[r2SCAN] GdPt2Sn [P63/mmc]: unit cell volume (8 atoms) = 163.8 Å³, volume per atom = 20.48 Å³
[r2SCAN] Ca3Ag2Ge4 [C2/m]: conventional cell volume (Z = 2) = 398.9 Å³
[PBE] Ti4WC5 [R-3m]: unit-cell volume (hexagonal axes) = 306.9 Å³, number of formula units Z = 3
[r2SCAN] Zr7B10N2 [R-3m]: cell volume (hexagonal axes) = 608.2 Å³, number of atoms in the cell = 57, volume per atom = 10.67 Å³
[r2SCAN+U] Ba5SrFe4Ga2Si3O21 [P2]: volume of the conventional unit cell = 1115 Å³, number of atoms in the cell = 72, volume per atom = 15.49 Å³
[r2SCAN+U] GdNiB5O10 [P21/c]: unit cell volume = 608.6 Å³, number of atoms in the cell = 68
[LDA] CeRu4P12 [Im-3]: cell volume (34 atoms) = 506.1 Å³, volume per atom = 14.89 Å³
[r2SCAN] B19 MoRh [Pmma]: volume of the conventional unit cell (4 atoms) = 57.92 Å³, volume per atom = 14.48 Å³